DFT results

Formula, Symmetry, Functional, "Stabilization energy of the most stable spin configuration found, collinear or not, relative to the trial's own configuration [meV per magnetic atom]", Energy gain of noncollinear order at fixed geometry [meV per magnetic atom], E(lowest collinear) − E(noncollinear) [meV per magnetic atom], Energy lowering from the most stable planar or collinear to a non-coplanar spin structure [meV per magnetic atom], Stabilisation of the most favourable collinear or non-collinear magnetic structure with respect to FM [meV per magnetic atom]
Fe3(PO4)(OH)6·3H2O, Cmc2_1, r2SCAN+U+rVV10, 11.7, 11.0, 11.7, 0.0, 101